crystal & space group & functional & remark & magnetic moment [μB per formula unit] \\
\hline
CrAu4 & I4/m, #87 & r2SCAN-L & other calculations of this phase find no net moment & 3.98 \\